First-principles data

At the GGA-PBEsol level, orthorhombic In₄AuAgYb₂ [Amm2] (-1.5% uniaxial strain along [010]) shows an atomic volume of 23 Å³/atom.

At the rVV10 level, ZrHfSe2Te2 [P2/m] shows an atomic volume of 29 Å³/atom.

According to HSE, rhombohedral AuAg₂Sr [R3m] has an atomic volume of 25 Å³/atom.

At the BLYP level, PtCd3 [I4/mmm] shows an atomic volume of 21 Å³/atom.